DFT results

According to r2SCAN+rVV10, the radium magnesium fluoride RaMgF4 [Cmcm] has a bulk modulus of 66 GPa.
At the PET-OMAD-S (machine-learned potential) level, TaNb3SbN3 [Cm] shows a bulk modulus of 139 GPa.
According to DFT-r2SCAN, LaPt2Zn4 [P42/mnm] has a bulk modulus of 113 GPa.
According to DFT-r2SCAN, HfZr2CTe [Pnma] has a bulk modulus of 114 GPa.
At the DFT-r2SCAN level, pre-perovskite PbTiO3 [I4/m] shows a bulk modulus of 68 GPa. In experiments on PbTiO3 (tetragonal perovskite, P4mm), the bulk modulus is 88 GPa (single crystal, Brillouin light scattering).
According to DFT-r2SCAN, Zr4AuIn3 intermetallic [P4/mmm] has a bulk modulus of 108 GPa.
At the DFT-r2SCAN level, Nb2Fe3Ru intermetallic [P6_3/mmc] shows a bulk modulus of 188 GPa.
At the r2SCAN+rVV10 level, La3GaSb [P21/m] shows a bulk modulus of 49 GPa.